Calculated properties

1. SrGaP (P4/nmm), fixed SrSnP cell: r²SCAN (remark: without LO-TO splitting) highest Γ-point phonon frequency 376 cm-1